DFT results

| Compound | Space group | Method | Result |
|---|---|---|---|
| Bi₂LaAlO₆ | P4/mmm, No. 123 | SevenNet-0 (machine-learned potential) | unit-cell volume (Z = 1) 145.4 Å³ |
| MnPtZn2 | Fm-3m | DFT (r2SCAN) | volume of the unit cell 225.1 Å³; number of formula units Z 4 |
| Na6HgTe3 | I4/mmm | r2SCAN+rVV10 | cell volume (20 atoms) 596.8 Å³ |
| Ti₂CuAl₃ | R3̄m, No. 166 | DFT (r2SCAN) | unit cell volume (hexagonal axes) 272.2 Å³; number of atoms in the cell 18; volume per atom 15.12 Å³ |